DFT results

## Sc₃ZrGeAs₃ in No. 221
DFT (r2SCAN) results
volume of the unit cell: 164.0 Å³
number of formula units Z: 1
volume per atom: 20.50 Å³

## K₅TiWO₂F₁₁ in No. 8
DFT (r2SCAN) results
volume of the unit cell: 706.4 Å³
number of formula units Z: 2
volume per atom: 17.66 Å³

## Ge2InTaO6 in P4/mmm
vdW-DF-cx results
volume of the unit cell (Z = 1): 132.3 Å³

## Sr₃NiO₄ in No. 59
r²SCAN+U results
volume of the unit cell (Z = 10): 1191 Å³
volume per atom: 14.89 Å³

## HfSi₇C₈ in No. 156
DFT (PBE) results
volume of the unit cell: 178.4 Å³
number of formula units Z: 1

## Sr₂VWO₆ in No. 225
HISS results
remark: not the ground state; doubtful: the cell isn't fully relaxed
volume of the unit cell (Z = 4): 486.7 Å³
volume per atom: 12.17 Å³

## La₅YGe₄ in No. 82
DFT (r2SCAN) results
volume of the unit cell (80 atoms): 2384 Å³
volume per atom: 29.80 Å³

## Zr₂NbC₃ in No. 164
DFT (r2SCAN) results
volume of the unit cell: 74.40 Å³
number of formula units Z: 1